Computed values

crystal & space group & method & remark & result \\
\hline
Ta5MnRu6 & Immm & r2SCAN & - & unit cell volume 370.8 Å³; number of atoms in the cell 24 \\
CoNiPd2 & P4/mmm & r2SCAN & - & unit cell volume 51.92 Å³; number of atoms in the cell 4; volume per atom 12.98 Å³ \\
Pd4ZnAl3 & P4/mmm & r2SCAN & - & unit cell volume (8 atoms) 113.0 Å³ \\
GeAsSe & Pnna & PBE+D3(BJ) & - & unit cell volume (Z = 8) 598.3 Å³; volume per atom 24.93 Å³ \\
Sn5STe4 & R-3m & N12 & - & unit cell volume (hexagonal axes) 893.3 Å³; number of formula units Z 3 \\
Ga4N2PAs & Pmm2 & TM & doubtful: the cell isn't fully relaxed & unit cell volume (Z = 1) 126.9 Å³; volume per atom 15.87 Å³ \\
RbHI2 & I4/mcm & r2SCAN & - & unit cell volume 611.5 Å³; number of formula units Z 4 \\
RuNiSi2 & P4/mmm & SevenNet-l3i5 (machine-learned potential) & - & unit cell volume 48.29 Å³; number of atoms in the cell 4; volume per atom 12.07 Å³ \\
VRuNiGa & I-4m2 & MACE-MPA-0 (machine-learned potential) & - & unit cell volume 104.2 Å³; number of atoms in the cell 8 \\
La2Fe2SiGe3 & P1 & PBEsol & - & unit cell volume 294.3 Å³; number of formula units Z 2 \\
Zr2PbSi & Pmn21 & MACE-MPA-0 (machine-learned potential) & - & unit cell volume (Z = 2) 171.4 Å³ \\
Sr2SmCu2GaO7 & Ima2 & r2SCAN+U & - & unit cell volume (Z = 4) 685.4 Å³ \\
BiU2N2 & I4/mmm & r2SCAN & - & unit cell volume (10 atoms) 195.3 Å³ \\
Ni12CuGa3 & P4/mmm & r2SCAN & - & unit cell volume 175.8 Å³; number of atoms in the cell 16 \\
zinc carbodiimide (ZnCN2) & P63/mmc & PET-OMat-S (machine-learned potential) & - & unit cell volume 88.25 Å³; number of formula units Z 2 \\
Ca2HfZrO6 & I4/m & PBEsol & - & unit cell volume 257.6 Å³; number of formula units Z 2; volume per atom 12.88 Å³ \\
CaAuGa6 & P4/mmm & PET-OMat-S (machine-learned potential) & - & unit cell volume 164.5 Å³; number of formula units Z 1; volume per atom 20.56 Å³ \\
yttrium sesquitelluride (Y2Te3) & C2/m & r2SCAN+D4 & - & unit cell volume (40 atoms) 1397 Å³ \\
ZrPt2In & Fm-3m & PET-OMAD-S (machine-learned potential) & - & unit cell volume (16 atoms) 283.6 Å³ \\
ordered Zn0.375Cd0.125Hg0.5Te & Cm & PET-OMAD-S (machine-learned potential) & - & unit cell volume (32 atoms) 1025 Å³ \\
CsGeP & P3m1 & PBEsol & - & unit cell volume (Z = 1) 84.01 Å³ \\
WPd2Ag & P4/mmm & PBEsol & - & unit cell volume (Z = 1) 60.77 Å³ \\
Mg3W2B10 & Cmmm & PBE & - & unit cell volume (30 atoms) 269.7 Å³; volume per atom 8.990 Å³ \\
γ-indium(II) selenide & - & LDA & - & unit cell volume (hexagonal axes) 338.4 Å³; number of atoms in the cell 12 \\